Computed values

At the MACE-MPA-0 (machine-learned potential) level, cubic LiAg2Cd [#225] shows a unit cell volume of 291.8 Å³, a number of formula units Z of 4 and a volume per atom of 18.24 Å³.

According to r2SCAN+rVV10, trigonal SrLaTe2 [#164] has a unit cell volume (Z = 3) of 422.4 Å³.

According to r2SCAN+rVV10, VW8 [I4/mmm] has a unit cell volume of 279.1 Å³ and a number of formula units Z of 2.

According to r2SCAN+rVV10, Na2SnAs2 [I-42d] has a unit cell volume (20 atoms) of 530.0 Å³.

According to HSE, ScAlO3 [Pm-3m] has a unit cell volume (5 atoms) of 46.75 Å³.

According to r2SCAN+D3(BJ)-ATM, orthorhombic BaSrCa2Cu2N2 [#38] has a unit cell volume (16 atoms) of 353.1 Å³ and a volume per atom of 22.07 Å³.

According to r2SCAN+rVV10, monoclinic CrNbRuSe6 [#7] has a unit cell volume (Z = 8) of 1478 Å³.

At the r²SCAN level, cubic AgSe [#216] shows a unit cell volume of 205.9 Å³ and a number of atoms in the cell of 8.

According to HSE, Pb4MnSe4Te [I-4] has a unit cell volume (20 atoms) of 608.7 Å³.

According to PET-OMAD-S (machine-learned potential), TaMoSi2P2 [P4mm] has a unit cell volume of 86.04 Å³ and a number of formula units Z of 1.

At the GGA-PBE level, AgCu2Ge [Pm] shows a unit cell volume of 117.9 Å³ and a number of formula units Z of 2.

According to GGA-PBEsol, tetragonal Ba2TaS2Se2 [#139] has a unit cell volume of 367.4 Å³ and a number of atoms in the cell of 14.

At the HSE level, orthorhombic CaAlSnN3 [#26] shows a unit cell volume (24 atoms) of 337.2 Å³.

According to GGA-PBEsol, Ti4InSiC2 [P-6m2] has a unit cell volume (8 atoms) of 109.0 Å³.

According to r2SCAN+SOC, tetragonal CdIrZn2 [#119] has a unit cell volume of 120.8 Å³ and a number of atoms in the cell of 8.

At the GGA-PBEsol level, monoclinic BiSbTe2O7 [#5] shows a unit cell volume (22 atoms) of 347.9 Å³.

According to r²SCAN, rhombohedral Al5SeP4 [#166] has a unit cell volume (hexagonal axes, Z = 3) of 503.4 Å³ and a volume per atom of 16.78 Å³.

According to GGA-PBEsol, cubic Ti4Fe3Co [#229] has a unit cell volume (16 atoms) of 198.8 Å³.

At the r²SCAN level, Ra2PoF8 [Imm2] shows a unit cell volume of 354.9 Å³ and a number of formula units Z of 2.

At the GGA-PBEsol level, monoclinic ordered Ge0.75Si0.25 [#12] shows a unit cell volume (16 atoms) of 354.5 Å³ and a volume per atom of 22.15 Å³.

According to LDA, B2 NiTi [Pm-3m] has a unit cell volume (Z = 1) of 25.38 Å³ and a volume per atom of 12.69 Å³.

According to PET-MAD-S 1.6 (machine-learned potential), rhombohedral Hg2Cd3Te5 [#160] has a unit cell volume (hexagonal axes) of 1060 Å³ and a number of formula units Z of 3.

According to GGA-PBE, TiFeB2 [Pmn21] (remark: not the ground state) has a unit cell volume (8 atoms) of 73.84 Å³.

At the optB88-vdW level, hexagonal Zr3CuPd2Al3 [#189] shows a unit cell volume of 157.0 Å³ and a number of formula units Z of 1.